Computed values

formula	symmetry	case	theory	remark	result
2H-WTe2	-	uniaxial strain ε = +1% along [0001]	r2SCAN+rVV10	-	lowest optical phonon at the zone centre (negative if imaginary) 19.87 cm⁻¹; mean lattice thermal conductivity at 300 K 17.44 W/(m K); lattice thermal conductivity across the c axis at 300 K 25.26 W/(m K); lattice thermal conductivity along the c axis at 300 K 1.815 W/(m K); mean lattice thermal conductivity at 300 K with a single isotope of each element 17.97 W/(m K)
Ga2SeTe2	Imm2	+3% biaxial strain in the (001) plane, other dimensions held	DFT-PBEsol	-	lowest optical phonon at the zone centre (negative if imaginary) 44.14 cm⁻¹
AlYMgGe2	P3m1	-	DFT (r2SCAN)	-	lowest optical phonon at the zone centre (negative if imaginary) 116.6 cm⁻¹
TiSSe	-	sheet, +1% in-plane uniaxial strain perpendicular to the shortest lattice vector	DFT-PBEsol	-	lowest optical phonon at the zone centre (negative if imaginary) 140.0 cm⁻¹
SiBiSe3	R-3	-	r2SCAN+D3(BJ)	-	lowest optical phonon at the zone centre (negative if imaginary) 31.18 cm⁻¹
MgZn2SeTe2	Imm2	-	DFT (r2SCAN)	-	lowest optical phonon at the zone centre (negative if imaginary) 57.27 cm⁻¹; mean electronic relative permittivity 6.381; long-wavelength refractive index (mean over directions) 2.526
AlGa2N3	I-4m2	pressure: 5 GPa	DFT-PBEsol	-	lowest optical phonon at the zone centre (negative if imaginary) 175.0 cm⁻¹; mean lattice thermal conductivity at 300 K 133.9 W/(m K); lattice thermal conductivity across the c axis at 300 K 151.9 W/(m K); mean lattice thermal conductivity at 300 K with a single isotope of each element 147.8 W/(m K)
Ga3AsS2	Immm	-	DFT (r2SCAN)	-	lowest optical phonon at the zone centre (negative if imaginary) -34.34 cm⁻¹
SnIn2S5	P1	-	DFT (r2SCAN)	-	lowest optical phonon at the zone centre (negative if imaginary) 40.17 cm⁻¹
Ga2Pt3Sr	P6/mmm	-	DFT-PBEsol	-	lowest optical phonon at the zone centre (negative if imaginary) 48.68 cm⁻¹
GaAgHf	P-6m2	-	SevenNet-0 (machine-learned potential)	-	lowest optical phonon at the zone centre (negative if imaginary) 71.48 cm⁻¹
Cu2W	P6/mmm	-	DFT-PBEsol	doubtful: two programs disagree under PBEsol	lowest optical phonon at the zone centre (negative if imaginary) 48.47 cm⁻¹
Sn4Au2PdCo	C2/m	-	DFT-PBEsol	-	lowest optical phonon at the zone centre (negative if imaginary) 52.97 cm⁻¹
La2AsBi	R-3m	-	DFT (r2SCAN)	-	lowest optical phonon at the zone centre (negative if imaginary) 88.34 cm⁻¹
LiBiS2	R-3m	-	DFT-PBEsol	-	lowest optical phonon at the zone centre (negative if imaginary) 94.24 cm⁻¹
ZnPd5As	P4/mmm	-	DFT-PBEsol	-	lowest optical phonon at the zone centre (negative if imaginary) 89.75 cm⁻¹